First-principles data

r2SCAN gives trigonal KLuMg6S6Se2 (P-3m1) a total magnetic moment per atom of 0.00 μB per atom.
r2SCAN gives monoclinic Ca8In2Ni (C2/m) a total magnetic moment per atom of 0.00 μB per atom.
r2SCAN predicts that LiCo6P4 (P-6m2) has a total magnetic moment per atom of 0.00 μB per atom.
r²SCAN+rVV10 gives monoclinic LaSSb (P21/m) a total magnetic moment per atom of 0.00 μB per atom.
r²SCAN+rVV10 gives MgSO3·5H2O (P-1) a total magnetic moment per atom of 0.00 μB per atom.
r²SCAN+U gives monoclinic F6NiZn2 (C2/m) a total magnetic moment per atom of 0.00 μB per atom.
r2SCAN gives cubic NpTe (Fm-3m) a total magnetic moment per atom of 2.26 μB per atom.
r2SCAN predicts that tetragonal CuNTi2V (P4/mmm) has a total magnetic moment per atom of 0.00 μB per atom.